Y2Pd3Si2 (C2/m) was studied in r²SCAN, where its interband ε2 (3 eV) equals 12 and its interband ε2 (5 eV) equals 6.8.

La$_{0.5}$Bi$_{0.5}$Al$_{0.5}$Sc$_{0.5}$O$_3$/YScO$_3$ on KTaO$_3$(001) was studied in a dielectric-dependent hybrid+SOC (remark: this method failed a lab check: barrier for electrons), where its electron barrier from the first layer into the second equals 1.94 eV.

IrNiPd4 (Amm2) was studied in GGA-PBEsol (remark: doubtful: two programs disagree under PBEsol), where its magnetic moment equals 0.32 μB per atom.

Within r²SCAN, the interchange of one Hf atom and one Ti atom in Hf$_7$TiO$_{16}$ (P1, No. 1) (charge: 0) is found to have an energy to exchange two nearby atoms of -0.13 eV.

half-Heusler DyNiBi (at 300 K) was studied in r²SCAN, where its frequency below which heat is carried (50%) equals 67 cm-1 and its frequency below which heat is carried (90%) equals 119 cm-1.

LuPt2B (P6222) was studied in r²SCAN, where its elastic constant (C11) equals 272 GPa, its elastic constant (C12) equals 142 GPa, its elastic constant (C13) equals 141 GPa, its elastic constant (C33) equals 247 GPa and its elastic constant (C44) equals 49.6 GPa.

CsMnSe$_2$ (Immm, No. 71) was studied in r2SCAN+rVV10 shifted to the HSE06 gap, where its theoretical onset above band gap equals 0.04 eV, its onset of direct absorption at 10 per μm equals 0.78 eV, its direct absorption at 589 nm equals 7.3 per μm and its efficiency of an ideal solar cell 0.5 μm thick by direct absorption equals 16.3 %.

Within HSE06+SOC, electrons in the conduction band of LuRh$_3$C (Pm$\bar{3}$m, No. 221) is found to have a highest power factor over relaxation time (300 K) of 1.6 ×10¹⁰ W/(m K² s), a highest power factor over relaxation time (600 K) of 6.0 ×10¹⁰ W/(m K² s) and a highest power factor over relaxation time (900 K) of 11 ×10¹⁰ W/(m K² s).

SnTeO4 (Pnc2) was studied in r²SCAN, where its nearest neighbours (Te–O) equals 1.95 Å and its nearest neighbours (Sn–O) equals 2.02 Å.

Within GGA-PBEsol, WAs2 (P6422) (remark: without LO-TO splitting) is found to have a highest zone-center phonon of 242 cm⁻¹.

amorphous Sb37Ge23Te40 was studied in r2SCAN+rVV10 (remark: a learned potential made the glass), where its density equals 5.80 g/cm³.

Within r2SCAN+rVV10, cubic CdSe (110) on Cu$_2$O (110) is found to have a shortest distance across of 2.27 Å and an interface dipole of 0.718 eV.